First-principles data

## Ti3TaGa2C2 in P3m1
r2SCAN results
B_0: 166 GPa

## triclinic AlGa₇O₁₂ in P-1, Cr_Ga defect, atomic position 2i: 0.09, 0.09, 0.7
HSE06 results
(0/-) thermodynamic transition level above the valence band edge: 4.36 eV
(0/-) thermodynamic transition level below the conduction band edge: 0.02 eV

## orthorhombic IrCa₂B₁₀ in Pbam
r2SCAN results
remark: metallic, and in good metals electrons carry most of the heat
bulk/shear modulus ratio: 1.47
P-wave velocity V_P: 8.44 km s⁻¹
shear wave velocity: 5.04 km s⁻¹
v_m: 5.58 km s⁻¹
Θ_D: 758 K
minimum lattice thermal conductivity κ_min: 2.1 W/m·K

## half-Heusler CoVSb, tetrahedral spin order
PBEsol results
largest local magnetic moment (spin contribution): 0.980 μB
energy relative to the ferromagnetically initialized solution: 54.51 meV per V atom

## hexagonal Ru₇W in P-6m2
r2SCAN results
electrical resistivity at 300 K: 14.0 μΩ cm

## monoclinic Ni₂PtCo₂ in C2/m
r2SCAN results
mean atomic volume: 11.7 Å^3/atom

## orthorhombic HfGeSe₃ in Pnma
r2SCAN+rVV10 results
distance to the convex hull: 14 meV/atom
E_coh: 4.78 eV per atom
crystal density: 6.24 g/cm³
formation energy with SOC: -1.008 eV per atom

## monoclinic GaCuBa₂ in P2₁/m
r2SCAN results
orbital-resolved DOS at E_F for Ba 5d (eV⁻¹ per Ba atom): 0.67
orbital-resolved DOS at E_F for Cu 3d (eV⁻¹ per Cu atom): 0.081
orbital-resolved DOS at E_F for Ga 4s (eV⁻¹ per Ga atom): 0.024
orbital-resolved DOS at E_F for Ga 4p (eV⁻¹ per Ga atom): 0.61

## GeSe in R-3m
r2SCAN+rVV10 shifted to the HSE06 gap results
long-wavelength index of refraction: 4.18
optical dielectric constant: 17.4
optical constant n at 589 nm: 4.24
Δn (long-wavelength limit): 0.829
optical anisotropy Δn (589 nm): 0.262
photon energy at which the direct absorption coefficient reaches 1 μm⁻¹: 0.73 eV
lab value: GeSe (Pnma): refractive index = 4.25 (at 589 nm)

## orthorhombic CdCu₂GeTe₂S₂ in Fmm2, n-type carriers
r2SCAN + spin-orbit coupling results
remark: The undoped crystal's own electrons and holes change the coefficient by 10 μV/K or more up to 10¹⁹ per cm³ at 600 K and up to 10¹⁹ at 900 K, and the second set's often at heavier doping and lower temperature too. Those values hang on the gap, and on giving electrons and holes the same relaxation time. r2SCAN usually makes a gap too narrow. HSE06 gives these bands a gap of 0.72 eV
Seebeck coefficient at 300 K and a carrier concentration of 1e+18 cm⁻³: -327 μV/K
Seebeck coefficient at 300 K and a carrier concentration of 1e+19 cm⁻³: -162 μV/K
Seebeck coefficient at 300 K and a carrier concentration of 1e+20 cm⁻³: -53 μV/K

## triclinic MoFeMg₂O₆ in P1
r2SCAN+U results
B_0: 140 GPa

## hexagonal AlK₃Cs₆Sb₄ in P6₃/mmc
r2SCAN+rVV10 and r2SCAN results
wavenumber ν̃ of the most intense IR line: 297 cm^-1
integrated intensity of the strongest infrared absorption band: 688 km/mol
sum of infrared (IR) band intensities: 1579 km/mol
frequency of the highest polar LO mode: 305 cm^-1

## orthorhombic ZrHfY₄P₆ in Cmmm
PET-OMat-S (machine-learned potential) results
Hill shear modulus: 63.94 GPa
Young's modulus E in the Hill approximation: 157.8 GPa
largest normal-mode wavenumber at the simulation cell's Brillouin-zone center: 326.8 cm^-1
alloy formation enthalpy from the I4/mmm parent compounds Y₂ZrP₃ and Y₂HfP₃: -0.100 meV/atom
Voigt-Reuss-Hill Poisson ratio ν_VRH: 0.234
polycrystalline longitudinal elastic wave velocity v_l: 5.870 km s⁻¹

## Co2(SeO3)F2 in Pnma
r2SCAN+U results
net magnetization: 0.00 μB per atom

## monoclinic GaIn₄YN₆ in C2/m
HSE06 results
calculated minimum direct band gap: 1.126 eV

## orthorhombic scandium tungstate, Hᵢ defect
HSE06 results
(+/0) thermodynamic transition level above the valence band edge: 4.49 eV
(+/0) thermodynamic transition level below the conduction band edge: 1.26 eV
(0/-) thermodynamic transition level above the valence band edge: 4.53 eV
(0/-) thermodynamic transition level below the conduction band edge: 1.21 eV

## CsCaInCl6 in P312
HSE06 results
calculated band gap: 5.36 eV

## tetragonal Hf₅Te₄ (110)/monoclinic AlNbO₄ (20-1)
r2SCAN+rVV10 results
remark: this method failed a lab check: work of separation
interface separation energy: 1.26 J/m²

## chalcopyrite MgGeP₂ (110)/tetragonal CuGaSe₂ (110)
r2SCAN+rVV10 with dielectric-dependent hybrid r2SCAN band edges results
remark: not checked against measurements
VBO (MgGeP₂ relative to CuGaSe₂): -0.52 eV
CBO (MgGeP₂ relative to CuGaSe₂): 0.43 eV

## monoclinic disodium tin trioxide in C2/c
SevenNet-0 (machine-learned potential) results
mean atomic volume: 15.3 Å^3/atom

## trigonal Ta₂TiSiC₄ in P3m1
HSE06 results
mean atomic volume: 12.8 Å^3/atom

## monoclinic monocalcium silicate in C2/c
r2SCAN results
distance to the convex hull: 41 meV/atom
E_coh: 6.29 eV per atom
crystal density: 3.09 g/cm³
lab value: CaSiO3 (pseudowollastonite (α)): density = 2.905 g/cm³ (298 K)

## monoclinic Al₈W₃ in C2/m
r2SCAN results
spectral reflectance R(λ) at 450 nm: 52 %
spectral reflectance R(λ) at 550 nm: 50 %
spectral reflectance R(λ) at 633 nm: 48 %
spectral reflectance R(λ) at 650 nm: 48 %

## tetragonal BeCd₄Se₅ in I-4, valence-band holes
r2SCAN + spin-orbit coupling results
peak τ-scaled power factor σS²/τ at 300 K: 7.2 ×10¹⁰ W/(m K² s)
peak τ-scaled power factor σS²/τ at 600 K: 22 ×10¹⁰ W/(m K² s)
peak τ-scaled power factor σS²/τ at 900 K: 38 ×10¹⁰ W/(m K² s)

## HfZr3O8 in I-42m, Nb on Hf's site
r2SCAN with HSE06 band edges results
zero-phonon line for hole capture in charge state 0: 4.08 eV
structural relaxation energy after a defect of charge 0 captures a hole: 0.88 eV
average phonon energy ⟨ħω⟩ for hole trapping at a defect of charge 0: 73 meV
lower limit of the Huang-Rhys parameter for hole capture at q = 0: 12.2
luminescence band maximum for radiative capture of a hole by the defect with charge 0: 3.19 eV

## tetragonal Ni₂CaP₂ in I4/mmm
r2SCAN results
unscreened free-electron (Drude) plasma energy: 4.69 eV
unscreened plasma energy (minimum over polarisation directions): 4.36 eV
solar absorptance at zero transmittance: 50 %
luminous transmittance of a 10 nm thick film: 40 %
mean imaginary part of the interband dielectric function from 800 to 2500 nm: 19

## triclinic C₁₆H₁₄Cl₃N₃O in P-1
r2SCAN+rVV10 results
mean net atomic charge of C from Bader analysis: 0.14 e
mean net atomic charge of H from Bader analysis: 0.23 e
mean net atomic charge of O from Bader analysis: -1.26 e
mean net atomic charge of N from Bader analysis: -1.01 e
mean net atomic charge of Cl from Bader analysis: -0.42 e

## orthorhombic W₂IrRh₃O₁₂ in Cmm2
r2SCANh results
enthalpy of formation: -1.51 eV per atom

## monoclinic VP₂O₇ in C2/c, at a temperature of 600 K
r2SCAN+U results
lattice heat conductivity: 3.9 W/m·K
lattice thermal conductivity κ_pure of isotopically pure material: 3.9 W/m·K
lattice thermal conductivity at a crystallite size of 100 nm: 3.2 W/m·K
thermal diffusivity due to phonons: 1.4 mm²/s
isochoric heat capacity per unit volume: 2.89 MJ/(m³ K)
anharmonic phonon linewidth as a percentage of phonon frequency (weighted by heat capacity): 2.7

## Ti6Pd7Al16 in Fm-3m
r2SCAN results
bare plasma frequency ω_pl: 2.68 eV
rms Fermi velocity ⟨v_F²⟩^(1/2): 3.87 ×10⁵ m/s
ρ·λ: 30.4 ×10⁻¹⁶ Ω m²

## monoclinic UAg₂Cs₂Se₄ in C2/m
r2SCAN+rVV10 results
mean net atomic charge of Cs from Bader analysis: 0.78 e
mean net atomic charge of Ag from Bader analysis: 0.23 e
mean net atomic charge of U from Bader analysis: 1.97 e
mean net atomic charge of Se from Bader analysis: -0.99 e

## cubic Hg₃BeS₄ in P-43m
PBEsol results
mean atomic volume: 22.1 Å^3/atom